Computed values

Crystal	Space group	Method	Result	lab value
pyrite-type NiS2	No. 205	r2SCAN	E_hull 0.0 meV per atom; atomization energy per atom 3.95 eV per atom; calculated density 4.42 g/cc	density = 4.435 g/cm³ (300 K)
SrCaCr2O8	No. 119	r2SCAN	E_hull 16 meV per atom; atomization energy per atom 5.32 eV per atom; calculated density 3.42 g/cc	-
Na2HgIn2Cl6	No. 12	r2SCAN+rVV10	E_hull 84 meV per atom; atomization energy per atom 2.89 eV per atom; calculated density 3.57 g/cc; E_form (SOC) -1.410 eV per atom	-
TlHBr2	I4/mcm	r2SCAN+rVV10	E_hull 0.0 meV per atom; atomization energy per atom 2.53 eV per atom; calculated density 5.65 g/cc; E_form (SOC) -0.571 eV per atom	-
ordered ZnTe0.5S0.5	No. 115	r2SCAN	E_hull 68 meV per atom; atomization energy per atom 2.75 eV per atom; calculated density 5.06 g/cc; E_form (SOC) -0.702 eV per atom	-
Sr2TiMoO6	No. 12	r2SCAN+U	E_hull 7 meV per atom; calculated density 5.55 g/cc	-
Rb2Al2O(PO4)2	No. 2	r2SCAN	E_hull 11 meV per atom; atomization energy per atom 5.51 eV per atom; calculated density 3.08 g/cc	-
Cs2Gd2TeS3	P3m1	r2SCAN+rVV10	E_hull 25 meV per atom; atomization energy per atom 4.73 eV per atom; calculated density 5.30 g/cc; E_form (SOC) -1.990 eV per atom	-